Simulation summary

According to r2SCAN+U+rVV10, Sn2VBr6 (P2_1/c, no. 14) has a volume of 29.9 Å³/atom.
At the r2SCAN meta-GGA level, EuSeO4 (Cmcm, no. 63) shows a mean Bader basin volume (Eu) of 19.4 Å³, a mean Bader basin volume (Se) of 8.7 Å³ and a mean Bader basin volume (O) of 17.0 Å³.
At the r2SCAN+rVV10 level, La4SiBiSe2 (P2/m, no. 10) shows a plasma frequency of 3.11 eV, a rms Fermi velocity of 6.20 ×10⁵ m/s, a resistivity times mean free path of 31.7 ×10⁻¹⁶ Ω m², a lowest plasma frequency of 2.99 eV, a highest plasma frequency of 3.21 eV and a resistivity times mean free path along best axis of 30.3 ×10⁻¹⁶ Ω m².
According to PBEsol+U, Ba3CaRu2O9 (P-3m1, no. 164) has an electronic permittivity of 7.15, an ionic permittivity of 17.8, a refractive index of 2.67, a birefringence of 0.062, a reflectance below the gap of 0.207 and an electronic polarisability of 32.9 Å³ per formula unit.
At the DD-RSH-CAM level, InSbS3 (C2/m, no. 12) (biaxially strained by +0.5% in the (100) plane) shows a calculated band gap of 1.80 eV.
According to r2SCAN meta-GGA, TiCrPd6 (P4/mmm, no. 123) has a plasma frequency of 2.93 eV, a rms Fermi velocity of 2.30 ×10⁵ m/s, a resistivity times mean free path of 15.3 ×10⁻¹⁶ Ω m², a lowest plasma frequency of 2.63 eV, a highest plasma frequency of 3.06 eV and a resistivity times mean free path along best axis of 13.9 ×10⁻¹⁶ Ω m².
According to r2SCAN meta-GGA, Gd6H2C3O (C2/m, no. 12) has a magnetic moment of 3.66 μB/atom.
According to r2SCAN+rVV10, C18H20O8P2Pb (C2, no. 5) has an elastic constant (C44) of 8.2 GPa, an elastic constant (C55) of 7.8 GPa, an elastic constant (C66) of 4.4 GPa, an elastic constant (C15) of 1.6 GPa, an elastic constant (C25) of -1.0 GPa and an elastic constant (C35) of 1.5 GPa.
According to HSE06 + SOC, AuGeP (C2) has a undoped Seebeck coefficient (third, 300 K) of 473 μV/K, a undoped Seebeck coefficient (third, 600 K) of 437 μV/K and a undoped Seebeck coefficient (third, 900 K) of 329 μV/K.
At the r2SCAN meta-GGA level, Y2Pt4GaAl (P-3m1, no. 164) shows a states at the Fermi level of 0.48 per eV per atom.
At the r2SCAN meta-GGA level, BiRhO3 (R3c, no. 161) (evaluated at temperature T = 600 K) shows a lattice thermal conductivity within one 100 nm grain (a) of 3.3 W/(m K), a lattice thermal conductivity within one 100 nm grain (b) of 3.3 W/(m K) and a lattice thermal conductivity within one 100 nm grain (c) of 3.1 W/(m K).
At the r2SCAN meta-GGA level, Ca2Pt4Si3Sb (P-4m2, no. 115) shows an electrons per atom (filled shells, Sb 5p) of 3.5 and a band centre from the Fermi level (filled shells, Sb 5p) of -4.59 eV.
At the HSE06 hybrid DFT level, ThVO4 (I41/amd) shows a calculated least direct gap of 2.56 eV.
At the HSEsol level, In3GaP3As (R3m, no. 160) shows a calculated smallest direct gap of 0.888 eV.
At the r2SCAN meta-GGA level, ScCoIr2B (P4/mmm, no. 123) shows a permittivity at 633 nm (ε1) of 15 and a permittivity at 633 nm (ε2) of 16.
According to r2SCAN meta-GGA, orthorhombic lanthanum titanium trioxide (Pnma, no. 62) (-1.6% [001] uniaxial strain) has a density of states within about 0.4 eV of the Fermi level of 0.471 states/eV per atom, an energy relative to the unstrained cell of 1.806 meV/atom and a uniaxial stress, positive in tension of -2.779 GPa.
At the r2SCAN+rVV10 level, ordered Rb0.75K0.25Br (Pm-3m, no. 221) shows a calculated least direct gap of 4.88 eV.
At the r2SCAN meta-GGA level, Ta4CSe5 (C2/m, no. 12) shows an interband ε2 (0.5 eV) of 17, an interband ε2 (0.75 eV) of 8.8, an interband ε2 (1 eV) of 9.5, an interband ε2 (1.25 eV) of 11, an interband ε2 (1.5 eV) of 14 and an interband ε2 (2 eV) of 14.
At the r2SCAN+rVV10 level, P-3m1 MgO2H2(0001) with a P-6m2 WN(0001) overlayer shows a shortest distance across of 1.95 Å and an interface dipole of 2.80 eV.
At the HSE06 hybrid DFT level, SnCdZnSe3 (Imm2, no. 44) shows a calculated smallest direct gap of 1.403 eV.
At the r2SCAN meta-GGA level, a defect pair of a Mg-on-Ga substitution and a Si-on-Ga substitution in zinc-blende gallium(III) phosphide shows a lowest energy found relative to the nearest pair (charge 0, 5.45 Å apart) of 0.14 eV.
At the r2SCAN+rVV10 level, C28H22Cl4N2Pt (P-1) shows a field gradient Vzz (N) of -1.57 ×10²¹ V/m², a field gradient's asymmetry (N) of 0.16, a quadrupole coupling size (N) of 0.778 MHz and a highest NQR line (N) of 0.614 MHz.
According to r2SCAN meta-GGA, BaNiSn2Ge (I4mm) has a volume of 23.7 Å³/atom.
According to r2SCAN+rVV10, GeBr2F10 (P21/c) has an electrons per atom (filled shells, Ge 4s) of 0.5, a band centre from the valence band top (filled shells, Ge 4s) of -7.57 eV, an electrons per atom (filled shells, Ge 4p) of 0.7, a band centre from the valence band top (filled shells, Ge 4p) of -4.63 eV, an electrons per atom (filled shells, Br 4p) of 3.3 and a band centre from the valence band top (filled shells, Br 4p) of -3.76 eV.
According to HSE06 hybrid DFT, Mg3Sn2O7 (Cmc21) has a calculated band gap of 4.24 eV.
At the HSE06 hybrid DFT level, KY5S8 (C2/m, no. 12) shows a calculated band gap of 3.09 eV.
At the HSE06 hybrid DFT level, CdThTeO6 (P-31c, no. 163) shows a calculated band gap of 4.60 eV.
According to r2SCAN+rVV10 with HSE06 band edges, a vertical In2Se3-oct/WSTe heterostructure of monolayers (remark: unreliable, as it has next to no gap) has an electron barrier from the lower sheet into the upper of -1.302 eV.
At the r2SCAN+U level, CsV2WO8 (P-3m1) shows a mean Bader basin volume (Cs) of 36.1 Å³, a mean Bader basin volume (V) of 8.0 Å³, a mean Bader basin volume (W) of 9.1 Å³ and a mean Bader basin volume (O) of 17.6 Å³.
At the r2SCAN meta-GGA level, Hf2Zr3TaN6 (C2/m, no. 12) shows a daylight through a 10 nm film of 52 %, a width of hyperbolic range of 0.00 eV and a mean interband ε2 from 800 to 2500 nm of 30.
At the r2SCAN+rVV10 level, BaHg3Sb (I4mm, no. 107) shows a states at the Fermi level of 0.18 per eV per atom.
According to r2SCAN meta-GGA, MnPd2Pt (P4/mmm) has a nearest neighbours (Mn–Pd) of 2.76 Å and a nearest neighbours (Pd–Pt) of 2.76 Å.